Simulation summary

MACE-MPA-0 (machine-learned potential) gives body-centered cubic vanadium a conventional cell volume of 26.45 Å³, a number of atoms in the cell of 2 and a volume per atom of 13.22 Å³. r2SCAN predicts that Zr6AlSi (P-6m2) has a conventional cell volume (8 atoms) of 163.8 Å³ and a volume per atom of 20.48 Å³. r2SCAN gives cubic francium potassium yttrium iodide (Fr2KYI6) (No. 225) a conventional cell volume of 2048 Å³ and a number of atoms in the cell of 40. PBE gives hexagonal SrCdSn intermetallic (No. 189) a conventional cell volume of 268.7 Å³ and a number of atoms in the cell of 9.